{"formula": "Hf4 N2 Zn1", "sg": "Cmcm", "xc": "r²SCAN+rVV10", "spectral width of the hyperbolic region [eV]": 0.00, "CIELAB chroma C*ab": 2, "perceptual lightness L*": 74, "a* value": 2, "b*": -1, "minimum plasma energy over polarizations [eV]": 2.87}
{"formula": "monoclinic molybdenum dioxide", "xc": "DFT (r2SCAN)", "spectral width of the hyperbolic region [eV]": 0.00, "CIELAB chroma C*ab": 26, "perceptual lightness L*": 55, "a* value": 23, "b*": 12, "minimum plasma energy over polarizations [eV]": 1.79}
{"formula": "Al2 In1 Pd5", "sg": "I4/mmm", "xc": "DFT (r2SCAN)", "spectral width of the hyperbolic region [eV]": 0.00, "CIELAB chroma C*ab": 11.8, "perceptual lightness L*": 81, "a* value": 0.00, "b*": 12, "minimum plasma energy over polarizations [eV]": 5.75}